crystal, space group, system, theory, remark, result, experimental value
rhombohedral Ti4Ge(PO4)6, #146, -, r2SCAN+U, -, n(P 3p) per atom summed over filled states 1.0; occupied P 3p band center relative to the valence band maximum -5.17 eV; n(O 2p) per atom summed over filled states 5.0; occupied O 2p band center relative to the valence band maximum -2.92 eV, -
beta-aluminum titanate, -, -, r²SCAN, -, "κ_lat along the a axis at 300 K from the phonon Boltzmann equation in r2SCAN 11.72 W/mK; BTE-calculated b-direction phonon thermal conductivity κph at 300 K in r2SCAN 13.27 W/mK; κL,c(300 K) from DFT (r2SCAN) + phonon BTE 12.38 W/mK; phonon MFP at 50% of cumulative κL at 300 K from the Boltzmann transport equation with r2SCAN 88.4 nm; direction-averaged phonon thermal conductivity of the isotopically pure crystal at 300 K from the Boltzmann transport equation with r2SCAN 12.49 W/mK; r2SCAN BTE 4ph share of heat-carrying phonon scattering at T = 300 K 8.0 %", "thermal conductivity = 2 W/(m K), thermal conductivity = 2 W/(m K) (tialite, ceramic, sintered at 1500 C, density only 2.9-3.0 g/cm3)"
tetragonal Li2CaTiO4, #121, -, BEEF-vdW, without LO-TO splitting, maximum zone-center phonon frequency (no LO-TO splitting) 696 cm^-1, -
"cubic Al(110) deposited on tetragonal Si3Ge(112) [diamond structure (110)], coincidence cell 4", -, -, r2SCAN+rVV10, this method failed a lab check: work of separation, work of separation 1.87 J/m^2, -
spinel CdRh2O4, -, -, HSEsol, -, magnetic moment per atom 0.00 μ_B/atom, -
triclinic Li4FeVTe2O12, #1, -, r2SCAN+U, -, energy above the hull (EAH) 47 meV per atom; density 4.92 g/cm3; E_form (SOC) -1.815 eV/atom, -
monoclinic Hf2ZrFeIr2Al3, #8, -, r²SCAN, -, Fermi-level density of states 0.48 per eV per atom, -
rhombohedral ordered Mg0.8Zn0.2Se, #160, "aluminum atom occupying a magnesium lattice site, site 3a at 0 0 0.4, in the growth that favours it most", r2SCAN+rVV10 with HSE06 band edges, -, formation energy in the +1 charge state with the Fermi level at the valence band maximum -2.01 eV; formation energy in the 0 charge state with the Fermi level at the valence band maximum 0.98 eV; formation energy in the -1 charge state with the Fermi level at the valence band maximum 4.67 eV, -
orthorhombic CoNiAs, #62, -, HSE06, -, electronic density of states near the Fermi level (within about 0.4 eV) 0.255 states/eV per atom, -
monoclinic TiNi6Zn3, #11, -, r²SCAN, -, formation enthalpy -0.28 eV/atom, -
La9Co2Pb3, P-3m1, -, r²SCAN, -, incompressibility 40 GPa, -
trigonal Au3Sn2, #164, -, r²SCAN, -, theoretical band-gap energy 0.00 eV, -
monoclinic Ca2RhVO6, #14, -, r2SCAN shifted to the HSE06 gap, -, static refractive index n(0) 2.95; electronic part of the relative permittivity (εel) 8.71; real part of the complex refractive index at 589 nm 3.83; long-wavelength birefringence 0.064; birefringence (λ = 589 nm) 0.234; direct optical absorption onset E_onset at 1 μm⁻¹ 1.89 eV, -
monoclinic HgRuBr2F4, #12, -, r2SCAN+rVV10, -, energy above the hull (EAH) 4 meV per atom; E_coh 3.16 eV/atom; density 6.32 g/cm3; E_form (SOC) -1.413 eV/atom, -
inverse Heusler Fe2CoGe, -, "Co–Fe exchange defect, charge: 0", r²SCAN, -, E_f (close antisite pair) -0.26 eV, -
hexagonal Mg15Si, #187, -, r²SCAN, -, mean Mg Bader volume 13.9 Å³; mean Si Bader volume 46.4 Å³, -